First-principles data

Calculations on Rb3Cu8Se6 (space group C2/m) with DFT (r2SCAN) yield an energy above the convex hull of 17 meV atom⁻¹, a cohesive energy per atom of 3.41 eV per atom, a N(EF) of 0.32 per eV per atom, a γ_band of 12.9 mJ/(mol K²) and a density ρ of 5.69 g cm⁻³.
With DFT (r2SCAN), we obtain for tetragonal Cr1 P1 Ta1 (space group P4/nmm) an energy above the convex hull of 66 meV atom⁻¹, a cohesive energy per atom of 5.57 eV per atom, a N(EF) of 0.39 per eV per atom, a γ_band of 2.73 mJ/(mol K²), a density ρ of 10.84 g cm⁻³ and a formation enthalpy with spin-orbit coupling of -0.623 eV per atom.
Calculations on Ca4AsNTe (space group Cmcm) with r2SCAN+rVV10 yield a S_vib(50 K) of 24.5 J/(mol K), a S_vib(100 K) of 78.4 J/(mol K), a S_vib(200 K) of 166.6 J/(mol K), a S_vib(298 K) of 228.2 J/(mol K), a S_vib(600 K) of 344.4 J/(mol K) and a S_vib(1000 K) of 431.9 J/(mol K).
With DFT (r2SCAN), we obtain for tetragonal Pd2 Rh1 Ti1 (space group P4/mmm) an energy above the convex hull of 36 meV atom⁻¹, a cohesive energy per atom of 5.21 eV per atom, a N(EF) of 0.84 per eV per atom, a γ_band of 7.92 mJ/(mol K²) and a density ρ of 10.44 g cm⁻³.
Calculations on tetragonal B1 Rh2 Zn2 (space group P4/mbm) with DFT (r2SCAN) yield an energy above the convex hull of 41 meV atom⁻¹, a cohesive energy per atom of 4.41 eV per atom, a N(EF) of 0.25 per eV per atom, a γ_band of 2.90 mJ/(mol K²) and a density ρ of 8.91 g cm⁻³.
Calculations on cubic Cu6 Fe1 Ge1 S8 (space group F4̄3m) with DFT (r2SCAN) yield an energy above the convex hull of 6 meV atom⁻¹, a cohesive energy per atom of 3.89 eV per atom, a N(EF) of 0.48 per eV per atom, a γ_band of 18.1 mJ/(mol K²) and a density ρ of 4.46 g cm⁻³.
Calculations on tetragonal Al4 Lu1 Nb2 (space group I4/mmm) with PBEsol+DMFT yield a Sommerfeld parameter γ of 7.553 mJ/(mol K²).
With DFT (r2SCAN), we obtain for tetragonal Fe1 Mg2 Pd9 (space group P4/mmm) an energy above the convex hull of 11 meV atom⁻¹, a cohesive energy per atom of 4.11 eV per atom, a N(EF) of 0.84 per eV per atom, a γ_band of 23.8 mJ/(mol K²) and a density ρ of 9.85 g cm⁻³.